Calculated properties

- TlBO2 (space group Cmc21, no. 36): r²SCAN+rVV10 conventional cell volume (16 atoms) 237.1 Å³
- Cu2Sn3SiN4 (space group P-1): r²SCAN+rVV10 unit cell volume (80 atoms) 1445 Å³
- B2SbAs (space group P-4m2, no. 115): WC conventional cell volume (4 atoms) 62.84 Å³
- Ir3Ru (space group Imm2, no. 44): GGA-PBEsol cell volume V (8 atoms) 111.2 Å³
- GaCrSiO5 (space group P-1, no. 2): r²SCAN unit-cell volume (Z = 4) 321.3 Å³
- bcc Ni: GGA-PBEsol unit cell volume (2 atoms) 20.91 Å³, volume per atom 10.46 Å³
- NbCd3 (space group Pm-3m, no. 221): LDA unit-cell volume 72.87 Å³, number of formula units Z 1
- La2Th (space group P63mc, no. 186): r²SCAN cell volume 211.8 Å³, number of atoms in the cell 6
- VTa2N3 (space group R32, no. 155): HSE unit-cell volume (hexagonal axes) 179.4 Å³, number of atoms in the cell 18
- Ta4WMoPt2 (space group Amm2): r²SCAN volume of the conventional unit cell 268.2 Å³, number of atoms in the cell 16
- Ag3VO4 (space group I-42m): r²SCAN conventional cell volume 242.7 Å³, number of formula units Z 2, volume per atom 15.17 Å³
- Cs2HgTeS (space group Pmc21): PET-MAD-S 1.6 (machine-learned potential) volume of the conventional unit cell 428.3 Å³, number of formula units Z 2